Calculated properties

formula & space group & system & theory & remark & result & measured \\
\hline
MgHfAsP & P2/m & - & DFT (r2SCAN) & - & ρ 6.524 g/cm3; mean nearest-neighbour distance 2.672 Å; lattice parameter a 6.567 Å; b-axis length 3.792 Å; cell length c 6.678 Å; conventional unit cell angle β 109.1 deg & - \\
HgTe₅ & No. 154 & - & DFT (r2SCAN) & - & ρ 6.60 g/cm3; energy above the lowest-energy combination of other phases 20 meV per atom; E_coh 2.02 eV/atom & - \\
Sc5Bi4Se & C2/m & - & DFT (r2SCAN) & - & ρ 7.35 g/cm3; energy above the lowest-energy combination of other phases 34 meV per atom; E_coh 4.19 eV/atom; electronic DOS g(EF) 0.30 per eV per atom & - \\
AgNiFeTiO₅ & No. 31 & - & r2SCAN+U & - & ρ 5.44 g/cm3 & - \\
MoWAl₂Co₄ & No. 38 & - & DFT (PBEsol) & - & ρ 9.659 g/cm3; mean nearest-neighbour distance 2.441 Å; lattice parameter a 4.108 Å; b-axis length 5.241 Å; cell length c 9.096 Å; Al-site bond length averaged over the 12 nearest neighbours 2.601 Å & - \\
Ti₆FeCo & No. 38 & - & DFT (r2SCAN) & - & ρ 5.37 g/cm3 & - \\
non-crystalline Ge₂₄Sb₁₃Te₆₃ & - & - & r2SCAN+rVV10 & a learned potential made the glass & mass density 5.64 g/cm3 & - \\
C₇H₇ClCoN₂O₄ & No. 15 & - & r2SCAN+rVV10 & - & ρ 2.08 g/cm3 & - \\
elpasolite Cs₂AgBiBr₆ & - & - & optB86b-vdW & - & ρ 4.93 g/cm3; energy above the lowest-energy combination of other phases -2 meV per atom & - \\
NiPd₃Zn₄As₄ & No. 215 & - & DFT (r2SCAN) & - & ρ 7.757 g/cm3; mean nearest-neighbour distance 2.455 Å; lattice parameter a 5.858 Å; mean Ni–neighbor distance (8 nearest neighbors) 2.421 Å; mean Pd–neighbor distance (8 nearest neighbors) 2.578 Å & - \\
Th3Ni3Bi4 & I-43d & - & DFT (r2SCAN) & - & ρ 12.05 g/cm3; energy above the lowest-energy combination of other phases -123 meV per atom; E_coh 4.79 eV/atom & - \\
β-Y₂Si₂O₇ & No. 12 & - & r2SCAN+rVV10 & - & ρ 4.04 g/cm3; energy above the lowest-energy combination of other phases -23 meV per atom; E_coh 7.03 eV/atom & density 4.02 g/cm³ (β, theoretical (X-ray) density) \\
ordered Hf₀.₄Zr₀.₆Ge & No. 166 & - & DFT (r2SCAN) & - & ρ 8.16 g/cm3; energy above the lowest-energy combination of other phases 26 meV per atom; E_coh 5.70 eV/atom; electronic DOS g(EF) 0.20 per eV per atom & - \\
Be₂Ge₂Sb₃P & No. 5 & - & r2SCAN+rVV10 & - & ρ 5.06 g/cm3; energy above the lowest-energy combination of other phases 60 meV per atom; E_coh 3.52 eV/atom & - \\
VPd₁₅B₈ & No. 8 & - & DFT (LDA) & - & ρ 9.94 g/cm3; energy above the lowest-energy combination of other phases 125 meV per atom; electronic DOS g(EF) 0.41 per eV per atom & - \\
non-crystalline Hf₀.₉₃Mg₀.₀₇OxNy (N/(N+O) = 0.23) & - & - & r2SCAN+rVV10 & a learned potential made the glass & mass density 9.463 g/cm3; E-modulus 148.633 GPa; ⟨CN_cation⟩ 6.019; average bond length d_avg 2.118 Å; formation energy per atom (E_form) -3.196 eV/atom & - \\
TiMoTc₂ & No. 225 & - & DFT (r2SCAN) & - & ρ 9.50 g/cm3; energy above the lowest-energy combination of other phases -50 meV per atom; E_coh 6.11 eV/atom; electronic DOS g(EF) 0.32 per eV per atom & - \\
ThCr2Si2-type LaCo2Si2 & I4/mmm & - & DFT (r2SCAN) & - & ρ 6.40 g/cm3; energy above the lowest-energy combination of other phases -67 meV per atom; E_coh 5.20 eV/atom; electronic DOS g(EF) 0.58 per eV per atom & - \\
Ta8CuAuGa2 & P422 & 1 + 1 superlattice & DFT (r2SCAN) & - & ρ 15.08 g/cm3; mean nearest-neighbour distance 2.613 Å; lattice parameter a 6.320 Å; cell length c 5.093 Å; mean Cu–neighbor distance (10 nearest neighbors) 2.626 Å; mean Au–neighbor distance (10 nearest neighbors) 2.727 Å & - \\
non-crystalline Ge₂₄S₂₂Sb₂₈Te₂₆ & - & - & r2SCAN+rVV10 & a learned potential made the glass & mass density 5.038 g/cm3; E-modulus 25.639 GPa; average coordination number 2.827; average bond length d_avg 2.641 Å; formation energy per atom (E_form) -0.039 eV/atom & - \\
Si₂Bi₂Se & No. 147 & - & r2SCAN+rVV10 & - & ρ 6.66 g/cm3; energy above the lowest-energy combination of other phases 77 meV per atom; E_coh 3.57 eV/atom; electronic DOS g(EF) 0.09 per eV per atom & - \\
non-crystalline Al₀.₆₃Si₀.₃₂B₀.₀₅OxNy (N/(N+O) = 0.33) & - & - & r2SCAN+rVV10 & a learned potential made the glass & mass density 2.966 g/cm3; E-modulus 156.481 GPa; ⟨CN_cation⟩ 4.165; average bond length d_avg 1.775 Å; formation energy per atom (E_form) -2.407 eV/atom & - \\
Mn₃Ga & No. 139 & - & DFT (r2SCAN) & - & ρ 6.76 g/cm3; energy above the lowest-energy combination of other phases 9 meV per atom; E_coh 3.29 eV/atom & density 7184 kg/m³ (tetragonal, 300 K, from X-ray cell) \\
GaMo₃N₅ & No. 157 & - & DFT (r2SCAN) & - & ρ 7.30 g/cm3; energy above the lowest-energy combination of other phases 132 meV per atom; E_coh 5.30 eV/atom; electronic DOS g(EF) 0.18 per eV per atom & - \\